Simulation summary

Within r2SCAN+rVV10, KHg2F6 (No. 12) is found to have a unscreened plasma energy of free electrons of 2.13 eV, a least unscreened plasma energy over polarisations of 0.11 eV, a lowest plasmon of 2.28 eV, an interband onset of 4.09 eV, a width of clear window above plasmon of 1.81 eV and a sunlight absorbed by an opaque piece of 76 %.
Within r2SCAN with HSE06 band edges, Bi substituting for Pb in lead uranate (No. 57) (in the growth that favours it most) (remark: further charges may be stable) is found to have a formation energy with Fermi level at valence band top (charge +1) of -1.46 eV and a formation energy with Fermi level at valence band top (charge 0) of 0.35 eV.